First-principles data

* TlPr23As8O48 [P1], (1-11) surface: DFT-r2SCAN specific surface energy 0.74 J/m²
* Ti3Cu4Sn4 [I-42m], (101) surface: DFT-r2SCAN specific surface energy 1.51 J/m²
* InAl₄As₃Sb₂ (010) [Imm2], slab thickness = 8.4 Å: PET-OMAD-S (machine-learned potential) specific surface energy 0.63 J/m²
* NbRuB (311) [Pmma], RuB termination above 2 B: DFT-r2SCAN specific surface energy 2.79 J/m²
* RuPtZnAl [F-43m], (110) surface, 12.7 Å film: DFT-HSE06 (remark: doubtful: it includes the strain energy of another functional's geometry) specific surface energy 2.13 J/m²
* diamond-cubic Ge (100): DFT-r2SCAN specific surface energy 1.10 J/m² [experimental value: Ge (Fd-3m): surface energy 1.06 J/m² ({111} implied)]
* InGa₂Cl₇ (100) [Pna2₁], Cl termination above Cl, Cl and InGa: r2SCAN+rVV10 specific surface energy 0.14 J/m²
* BaMgAg [I4/mmm], (100) surface, 11.8 Å film: DFT (LDA) (remark: doubtful: it includes the strain energy of another functional's geometry) specific surface energy 0.67 J/m²
* Ga2V5S8 [P1], (012) surface: DFT-r2SCAN specific surface energy 0.68 J/m²
* ZnSc₈Hf₆N₁₅ (0001) [R3m]: DFT-r2SCAN specific surface energy 1.02 J/m²
* CrB2 [R-3m], (10-14) surface: DFT-r2SCAN specific surface energy 2.49 J/m²
* Ag₃Hf₂F₁₄ (112) [C2/m]: DFT-r2SCAN specific surface energy 0.44 J/m²
* Ba₂SrWO₆ (101) [I4/m], half a layer of Sr termination above O: DFT-r2SCAN specific surface energy 1.02 J/m²
* Sc₄AsS₃ (100) [I4/mmm], Sc₄AsS₃ termination above Sc₄AsS₃: DFT-r2SCAN specific surface energy 0.64 J/m²
* AgSn8W7O32 [P1], (001) surface: DFT-r2SCAN specific surface energy 0.22 J/m²
* Sc2SbS [Pnma], (001) surface, 6.5 Å film: PET-MAD-S 1.6 (machine-learned potential) specific surface energy 1.45 J/m²